First-principles data

[r²SCAN+rVV10] TlSrCdBr5 (C2/c, no. 15): volume per atom = 36.5 A^3/atom